Calculated properties

orthorhombic CaIn2Se4 [Cccm]
functional: r2SCAN+rVV10 shifted to the HSE06 gap
zero-frequency electronic refractive index: 2.61
clamped-ion dielectric permittivity ε(∞): 6.84
RI at 589 nm: 2.86
long-wavelength Δn: 0.265
Δn at 589 nm: 0.341
energy at which direct absorption first reaches 1 per micrometre: 2.70 eV